Dy<sub>4</sub>Po<sub>3</sub>S<sub>4</sub> [C2/m, no. 12]; r2SCAN+rVV10 (remark: 4f levels left out); distance to the convex hull 0.0 meV atom⁻¹; density 7.58 g/cm^3; E<sub>form</sub> (SOC) -1.843 eV atom⁻¹
C<sub>12</sub>H<sub>15</sub>N<sub>3</sub>O<sub>7</sub>S [P2<sub>1</sub>, no. 4]; r2SCAN+rVV10; distance to the convex hull 154 meV atom⁻¹; cohesive energy 4.83 eV atom⁻¹; density 1.69 g/cm^3
K<sub>2</sub>Tl<sub>2</sub>CrCl<sub>6</sub> [C2/m, no. 12]; r2SCAN+U+rVV10; distance to the convex hull 56 meV atom⁻¹; density 3.79 g/cm^3; E<sub>form</sub> (SOC) -1.533 eV atom⁻¹
C<sub>28</sub>H<sub>40</sub>Cl<sub>4</sub>N<sub>2</sub>Nb [P1, no. 1]; r2SCAN+rVV10; distance to the convex hull 110 meV atom⁻¹; cohesive energy 4.62 eV atom⁻¹; density 1.47 g/cm^3
C<sub>4</sub>H<sub>12</sub>N<sub>6</sub>NiS<sub>2</sub> [P2<sub>1</sub>/c, no. 14]; r2SCAN+rVV10; distance to the convex hull 178 meV atom⁻¹; cohesive energy 4.07 eV atom⁻¹; density 1.94 g/cm^3
Sr<sub>2</sub>ThZrN<sub>4</sub> [P2/m, no. 10]; r2SCAN meta-GGA; distance to the convex hull 51 meV atom⁻¹; cohesive energy 5.79 eV atom⁻¹; density 7.01 g/cm^3; E<sub>form</sub> (SOC) -1.500 eV atom⁻¹
Na<sub>2</sub>FeSe<sub>2</sub> [Ibam, no. 72]; r2SCAN meta-GGA; distance to the convex hull 1 meV atom⁻¹; cohesive energy 3.35 eV atom⁻¹; density 3.75 g/cm^3
K<sub>2</sub>MnSi<sub>4</sub>O<sub>10</sub> [P-1, no. 2]; r2SCAN+U; distance to the convex hull 0.0 meV atom⁻¹; density 2.72 g/cm^3
Li<sub>2</sub>HfF<sub>6</sub> [P-31m, no. 162]; r2SCAN meta-GGA; distance to the convex hull 0.0 meV atom⁻¹; cohesive energy 5.36 eV atom⁻¹; density 5.21 g/cm^3; E<sub>form</sub> (SOC) -3.710 eV atom⁻¹
LiSnVCl6 [P-31c]; r2SCAN+U; distance to the convex hull 44 meV atom⁻¹; density 3.00 g/cm^3; E<sub>form</sub> (SOC) -1.464 eV atom⁻¹
CoGa2Br6Cl2 [C2/m]; r2SCAN+U+rVV10; distance to the convex hull 7 meV atom⁻¹; density 3.89 g/cm^3
GdS2 [P21/c]; r2SCAN meta-GGA; distance to the convex hull 5 meV atom⁻¹; cohesive energy 5.29 eV atom⁻¹; density 5.91 g/cm^3; vs observed: GdS2 (phase not stated): density 5.98 g/cm³ (x-ray)
HfSeS [P2<sub>1</sub>/m, no. 11]; r2SCAN+rVV10; distance to the convex hull 2 meV atom⁻¹; cohesive energy 5.83 eV atom⁻¹; density 6.69 g/cm^3; E<sub>form</sub> (SOC) -1.672 eV atom⁻¹
K<sub>2</sub>SrCu<sub>2</sub>Cl<sub>6</sub> [C2/m, no. 12]; r2SCAN+rVV10; distance to the convex hull 74 meV atom⁻¹; cohesive energy 3.61 eV atom⁻¹; density 2.78 g/cm^3
Ba<sub>8</sub>BiSb<sub>3</sub>I<sub>4</sub> [R-3m, no. 166]; r2SCAN+rVV10; distance to the convex hull 0.0 meV atom⁻¹; cohesive energy 3.81 eV atom⁻¹; density 4.98 g/cm^3; E<sub>form</sub> (SOC) -1.640 eV atom⁻¹
CsNa<sub>2</sub>GaF<sub>6</sub> [R3, no. 146]; r2SCAN meta-GGA; distance to the convex hull 75 meV atom⁻¹; cohesive energy 4.07 eV atom⁻¹; density 3.87 g/cm^3
double perovskite Sr<sub>2</sub>NiUO<sub>6</sub>; r2SCAN+U; distance to the convex hull 23 meV atom⁻¹; density 6.92 g/cm^3
Ca<sub>6</sub>Bi<sub>3</sub>As [P2<sub>1</sub>/c, no. 14]; r2SCAN+rVV10; distance to the convex hull 63 meV atom⁻¹; cohesive energy 3.48 eV atom⁻¹; density 4.54 g/cm^3; E<sub>form</sub> (SOC) -1.062 eV atom⁻¹
InBr<sub>2</sub>Cl [Cm, no. 8]; r2SCAN+rVV10; distance to the convex hull 3 meV atom⁻¹; cohesive energy 2.89 eV atom⁻¹; density 4.36 g/cm^3
FeCr<sub>2</sub>O<sub>4</sub> [I4<sub>1</sub>/amd, no. 141]; r2SCAN+U; distance to the convex hull 0.0 meV atom⁻¹; density 5.02 g/cm^3; vs observed: FeCr2O4 (chromite, spinel, Fd-3m): density 5.09 g/cm³ (298 K)
Cu<sub>12</sub>VAs<sub>3</sub>S<sub>16</sub> [R3c, no. 161]; r2SCAN meta-GGA; distance to the convex hull 22 meV atom⁻¹; cohesive energy 3.74 eV atom⁻¹; density 4.45 g/cm^3
Ca<sub>2</sub>Ti<sub>2</sub>SnO<sub>8</sub> [C2/m, no. 12]; r2SCAN meta-GGA; distance to the convex hull 41 meV atom⁻¹; cohesive energy 6.08 eV atom⁻¹; density 4.19 g/cm^3; E<sub>form</sub> (SOC) -3.040 eV atom⁻¹
InMo<sub>4</sub>S<sub>8</sub> [F-43m, no. 216]; r2SCAN meta-GGA; distance to the convex hull 17 meV atom⁻¹; cohesive energy 4.62 eV atom⁻¹; density 5.11 g/cm^3
MoO3 [Pna21]; r2SCAN meta-GGA; distance to the convex hull 0.0 meV atom⁻¹; cohesive energy 5.61 eV atom⁻¹; density 4.41 g/cm^3; vs observed: MoO3 (orthorhombic, Pnma): cohesive energy 2136 kJ/mol (atomization energy at 0 K), density 4.69 g/cm³